Computed values

When P-6m2 GaSe(0001) on I41/amd TiO2(101) is calculated with r2SCAN+rVV10, the ideal work of separation is 0.246 J/m^2, the shortest interatomic distance across the interface is 3.03 Å and the dipole-induced potential shift at the interface is -0.0855 eV.

We ran r2SCAN+rVV10 on P4/nmm CaHI(001) on P-3m1 BaMg2As2(0001) and found that its ideal work of separation is 0.28 J/m^2, its shortest interatomic distance across the interface is 3.16 Å and its dipole-induced potential shift at the interface is -0.53 eV.

When cubic Pt (100) on monoclinic Ba2ZnO3 (001) is calculated with r2SCAN+rVV10 (remark: this method failed a lab check: work of separation), the ideal work of separation is 1.49 J/m^2.

We ran r2SCAN+rVV10 on orthorhombic ZrSi2 (001) on orthorhombic Al4CO4 (010) (remark: this method failed a lab check: work of separation) and found that its ideal work of separation is 0.98 J/m^2.

We ran r2SCAN+rVV10 on tetragonal In (101) on tetragonal Bi2OS2 (001) (remark: this method failed a lab check: work of separation) and found that its ideal work of separation is 0.486 J/m^2.

We ran r2SCAN+rVV10 on In (101)/TiO2-terminated SrTiO3 (001) (remark: this method failed a lab check: a work of adhesion's change between two substrates) and found that its ideal work of separation is 0.70 J/m^2, its work of adhesion W_ad (at most 2γ_metal) is 0.70 J/m^2 and its equilibrium wetting angle θ_eq is 69 degrees.

We ran r2SCAN+rVV10 on Al (111)/VB (111) and found that its ideal work of separation is 3.59 J/m^2, its work of adhesion W_ad (at most 2γ_metal) is 2.06 J/m^2, its equilibrium wetting angle θ_eq is 0 degrees and its interfacial separation is 1.71 Å.

We ran r2SCAN+rVV10 on rhombohedral Ni3Se2 (10-11) on rhombohedral Ni3S2 (10-11), coincidence cell 2 and found that its ideal work of separation is 0.928 J/m^2, its shortest interatomic distance across the interface is 2.15 Å and its contact potential difference V_CPD is -0.0144 eV.

When cubic TbHg (110) on cubic RuSi (110) is calculated with r2SCAN+rVV10 (remark: this method failed a lab check: work of separation), the ideal work of separation is 3.11 J/m^2.

When rhombohedral MnTiO3 (10-14) on tetragonal Ba2ZrS4 (001) is calculated with r2SCAN+rVV10, the ideal work of separation is 0.802 J/m^2, the shortest interatomic distance across the interface is 2.48 Å and the dipole-induced potential shift at the interface is 1.18 eV.

We ran r2SCAN+rVV10 on CuZn(110) on Mo-ended SrMoO3(001) (cubic perovskite structure) and found that its ideal work of separation is 1.58 J/m^2, its work of adhesion W_ad (at most 2γ_metal) is 1.58 J/m^2, its equilibrium wetting angle θ_eq is 91 degrees and its interfacial separation is 2.42 Å.

When tetragonal In (101) on hexagonal HfB2 (10-11) is calculated with r2SCAN+rVV10, the ideal work of separation is 1.93 J/m^2, the shortest interatomic distance across the interface is 2.34 Å and the contact potential difference V_CPD is -0.39 eV.